YZn2Ge [P4/mmm] by r2SCAN → unit cell volume 74.48 Å³, number of atoms in the cell 4
inverse Heusler SnRuMn2 by SevenNet-l3i5 (machine-learned potential) → unit cell volume 248.0 Å³, number of formula units Z 4
PtSr2SeO6 [I4/m, tetragonal] by MACE-MPA-0 (machine-learned potential) → unit cell volume 264.9 Å³, number of formula units Z 2
FeMn2NaO6 [Pmc21, orthorhombic] by r2SCAN → unit cell volume (Z = 2) 185.8 Å³, volume per atom 9.290 Å³
marcasite-type OsP2 by PBE → unit cell volume (6 atoms) 89.70 Å³, volume per atom 14.95 Å³
MnLi2Cl4 [Cmmm, orthorhombic] by SevenNet-l3i5 (machine-learned potential) → unit cell volume 283.6 Å³, number of atoms in the cell 14
Ca2AgZn [P4/mmm] by r2SCAN → unit cell volume (Z = 1) 98.86 Å³
CdCeCsSe3 [Cmcm, orthorhombic] by optB88-vdW → unit cell volume (Z = 4) 794.6 Å³
Al6Ag3Ni2Co [Pm, monoclinic] by PBEsol → unit cell volume (12 atoms) 164.5 Å³
WS3 [P-421m, tetragonal] by rev-vdW-DF2 → unit cell volume 495.1 Å³, number of formula units Z 4
CeCs2I6 [Fm-3m, cubic] by r²SCAN+rVV10 → unit cell volume 1650 Å³, number of atoms in the cell 36
TaTe4I [P-1, triclinic] by HSE06+D3 → unit cell volume (Z = 2) 390.9 Å³
CuErBaS3 [Cmcm, orthorhombic] by r2SCAN → unit cell volume 545.3 Å³, number of atoms in the cell 24
Ni2GeSi [Pmm2, orthorhombic] by PBEsol → unit cell volume (4 atoms) 48.18 Å³, volume per atom 12.05 Å³
CsCl-type RbCl by LDA → unit cell volume 54.24 Å³, number of formula units Z 1
fcc Au by vdW-DF3-opt2 → unit cell volume 69.92 Å³, number of atoms in the cell 4, volume per atom 17.48 Å³